Simulation summary

- Cd3SeTe2 [P-3m1]: PET-OMAD-S (machine-learned potential) conventional cell volume (Z = 1) 152.5 Å³
- TiSe2 (titanium(IV) selenide) [R-3m]: rev-vdW-DF2 conventional cell volume (hexagonal axes, Z = 6) 393.2 Å³
- GaSb2BP4 [Pm]: DFT (r2SCAN) conventional cell volume (8 atoms) 179.1 Å³
- 1:2 ordered perovskite barium magnesium tantalum oxide: MACE-MPA-0 (machine-learned potential) conventional cell volume 212.1 Å³, number of formula units Z 1
- CeGd3O4 [Amm2]: DFT (PBE) conventional cell volume (Z = 2) 318.3 Å³
- cubic KCdF3 [Pm-3m]: PBE0 conventional cell volume (Z = 1) 85.85 Å³
- Ba4SnSiS8 [Pm]: MS1 conventional cell volume 412.2 Å³, number of formula units Z 1
- TlI3 (thallous triiodide) [Pnma]: DFT (PBEsol) conventional cell volume 612.0 Å³, number of formula units Z 4
- NiCaSi3 [I4mm]: DFT (r2SCAN) conventional cell volume (10 atoms) 159.3 Å³, volume per atom 15.93 Å³
- Ag2PdCl4 (silver tetrachloropalladate(II)) [Cmce]: DFT (r2SCAN) conventional cell volume (Z = 4) 661.1 Å³, volume per atom 23.61 Å³
- CuAlTe2 [Pmc21]: DFT (r2SCAN) conventional cell volume (8 atoms) 219.1 Å³, volume per atom 27.39 Å³
- HgPtSi2 [P-3m1]: DFT (PBEsol) conventional cell volume (Z = 1) 74.88 Å³
- Mn (elemental manganese) [Fm-3m]: MEAM (force field) conventional cell volume (4 atoms) 50.07 Å³
- Pb2HfZrO6 [P4/mmm]: DFT (PBEsol) conventional cell volume 140.9 Å³, number of formula units Z 1
- Pt2YbB [P6222]: PET-OMat-S (machine-learned potential) conventional cell volume 193.3 Å³, number of atoms in the cell 12, volume per atom 16.11 Å³
- Al2CoMo [P4/mmm]: hybrid DFT (HSE06) (remark: not the ground state; doubtful) conventional cell volume 53.05 Å³, number of atoms in the cell 4, volume per atom 13.26 Å³
- Nb3PoI7 [P3m1]: r2SCAN+rVV10 conventional cell volume 360.0 Å³, number of atoms in the cell 11
- wurtz-stannite Ag2HgGeS4 [Pmn21]: DFT (r2SCAN) conventional cell volume 369.9 Å³, number of atoms in the cell 16, volume per atom 23.12 Å³
- W4MgCaO10 [Amm2]: MACE-MPA-0 (machine-learned potential) conventional cell volume 449.4 Å³, number of formula units Z 2, volume per atom 14.04 Å³
- TiCa2O4 [I4/mmm]: rigid-ion Morse (force field) conventional cell volume 174.0 Å³, number of formula units Z 2
- Cr4C3N [Pmm2]: DFT (r2SCAN) conventional cell volume (8 atoms) 64.80 Å³
- Cr2MnNa2Se6 [C2/m]: DFT (r2SCAN) conventional cell volume 488.8 Å³, number of atoms in the cell 22
- InNb3 [P4/mmm]: r2SCAN+SOC conventional cell volume 75.39 Å³, number of atoms in the cell 4
- ZrBH [R-3m]: DFT (PBEsol) conventional cell volume (hexagonal axes) 170.6 Å³, number of formula units Z 6
- Ba3Sr8Ca [P-31m]: DFT (r2SCAN) conventional cell volume (12 atoms) 695.8 Å³
- IrLi3O4 [Cmmm]: vdW-DF2 (remark: not the ground state) conventional cell volume 157.0 Å³, number of atoms in the cell 16, volume per atom 9.814 Å³
- MgGeO3 (magnesium metagermanate) [Pnma]: r2SCAN+rVV10 conventional cell volume 214.2 Å³, number of atoms in the cell 20, volume per atom 10.71 Å³
- RbTlMnSe2 [C2/m]: r2SCAN+rVV10 conventional cell volume 624.8 Å³, number of atoms in the cell 20
- TlBi [Pm-3m]: DFT (PBEsol) conventional cell volume 58.98 Å³, number of formula units Z 1
- HoNaP2O7 [P21/c]: DFT (r2SCAN) conventional cell volume (Z = 4) 607.6 Å³
- AlScAgLiSe4 [C2]: PET-MAD-S 1.6 (machine-learned potential) conventional cell volume (Z = 2) 407.2 Å³
- BiKSe2 [R-3m]: AM05 conventional cell volume (hexagonal axes) 362.5 Å³, number of formula units Z 3